Computed values

r²SCAN+rVV10 run on neptunium pentafluoride (NpF₅) in I4/m finished: electron effective mass mn* (density of states) = 38 m_0, conduction-band effective DOS at 300 K = 5.9e+21 per cm³, CB1–CB2 separation within the CBM spin channel = 0.12 eV, effective hole mass for density of states calculations = 46 m_0, effective density of states for holes at T = 300 K = 7.8e+21 per cm³, valence-band separation Ev1 − Ev2 within the VBM spin channel = 0.36 eV
DFT (r2SCAN) run on Cs₂SrClI₃ in Immm finished: volume per atom = 50.9 Å^3/atom
r²SCAN + spin-orbit coupling run on half-Heusler ScNiSb, positive charge carriers (holes) (remark: The undoped crystal's own electrons and holes change the coefficient by 10 μV/K or more up to 10¹⁹ per cm³ at 600 K and up to 10²⁰ at 900 K, and the second set's often at heavier doping and lower temperature too. Those values hang on the gap, and on giving electrons and holes the same relaxation time. HSE06 gives these bands a gap of 0.35 eV) finished: maximum PF/τ at 300 K with a Seebeck coefficient of at least 100 μV/K in magnitude = 11 ×10¹⁰ W/(m K² s)
r²SCAN+U run on rutile-type iron(II) fluoride finished: valence-band separation Ev1 − Ev2 within the VBM spin channel = 1.69 eV
DFT (r2SCAN) run on CoPd₆Ag in P4/mmm finished: net magnetization = 0.00 μ_B/atom
r²SCAN+rVV10 run on C₁₆H₁₉BrN₂O in P1̄ finished: C 2p orbital occupancy per atom = 2.8, occupied C 2p band center relative to the valence band maximum = -5.06 eV, H 1s orbital occupancy per atom = 0.7, occupied H 1s band center relative to the valence band maximum = -5.31 eV, O 2p orbital occupancy per atom = 4.7, occupied O 2p band center relative to the valence band maximum = -2.98 eV
r²SCAN+rVV10 with HSE06 band edges run on C2/m As₂Te₃(201) covered by P2₁/m HfTe₃(001) (remark: this method failed a lab check: a barrier's change between two metals on one substrate) finished: barrier height ΦBn = 0.516 eV, barrier height ΦBp = 0.149 eV
r²SCAN+rVV10 run on RbCuNpSe3 in Cmcm finished: ΔHf = -1.37 eV atom⁻¹